[hybrid DFT (HSE06)] NbIrRbO6 (space group #8): calculated least direct gap = 1.47 eV
[hybrid DFT (HSE06)] ThBiLa3O4Te (space group #129): calculated least direct gap = 0.88 eV, density = 7.88 g/cm³, energy above competing phases = 61 meV/atom
[hybrid DFT (HSE06)] PbSe (space group #139): calculated least direct gap = 1.67 eV, calculated band gap with spin-orbit coupling = 0.85 eV, calculated least direct gap with spin-orbit coupling = 1.15 eV [lab value: PbSe (phase not stated): band gap = 0.27 eV (300 K, direct, at L point); PbSe (rocksalt, Fm-3m): smallest direct gap = 0.29 eV (300 K, direct)]
[hybrid DFT (HSE06)] NaSbBr4 (space group #15): calculated least direct gap = 3.42 eV, calculated band gap with spin-orbit coupling = 3.28 eV, calculated least direct gap with spin-orbit coupling = 3.28 eV
[hybrid DFT (HSE06)] BaB2F8 (space group #12): calculated least direct gap = 10.64 eV, calculated band gap with spin-orbit coupling = 10.62 eV
[hybrid DFT (HSE06)] Sr2CoF6 (space group P21/c): calculated least direct gap = 5.08 eV
[hybrid DFT (HSE06)] KInF3 (space group P21/c): calculated least direct gap = 4.42 eV, calculated band gap with spin-orbit coupling = 4.16 eV
[hybrid DFT (HSE06)] AuLaO2 (space group #166): calculated least direct gap = 3.82 eV
[r2SCANh] beta-Ga2Se3 (space group #9): calculated least direct gap = 2.21 eV, calculated band gap with spin-orbit coupling = 2.16 eV, density = 4.98 g/cm³, energy above competing phases = -22 meV/atom [lab value: band gap = 1.98 eV (β, 300 K, electrical), band gap = 2.04 eV (β, 77 K, indirect, electroabsorption)]
[hybrid DFT (HSE06)] Ba8In6O17 (space group C2/m): calculated least direct gap = 1.67 eV, calculated band gap with spin-orbit coupling = 1.66 eV
[PBE0] rhombohedral AlPrO3 (remark: 4f levels left out): calculated least direct gap = 6.33 eV
[hybrid DFT (HSE06)] Al2Sr3O5Cl2 (space group #19): calculated least direct gap = 5.87 eV, calculated band gap with spin-orbit coupling = 5.87 eV
[DFT (r2SCAN)] Hf3InN5 (space group #63): calculated least direct gap = 0.81 eV
[hybrid DFT (HSE06)] In2Zn3Mg3N2S6 (space group #29): calculated least direct gap = 1.66 eV, calculated band gap with spin-orbit coupling = 1.65 eV
[hybrid DFT (HSE06)] Cu2YO4 (space group #15): calculated least direct gap = 1.88 eV
[r2SCAN+rVV10] C13H17NO4 (space group #2): calculated least direct gap = 4.58 eV